First-principles data

K2CaUSe4 (space group P2/m) | r²SCAN+rVV10 shifted to the HSE06 gap | long-wavelength refractive index: 2.13 | optical permittivity ε_opt: 4.54 | refractive index at 589 nm: 2.23 | static electronic birefringence: 0.147 | optical anisotropy Δn (589 nm): 0.210 | absorption threshold for vertical transitions at α = 1 μm⁻¹: 2.81 eV
monoclinic Cl7 Li3 Zr1 (space group Cm) | r²SCAN+rVV10 shifted to the HSE06 gap | long-wavelength refractive index: 1.67 | optical permittivity ε_opt: 2.79 | refractive index at 589 nm: 1.70 | static electronic birefringence: 0.026 | optical anisotropy Δn (589 nm): 0.029 | constringence: 29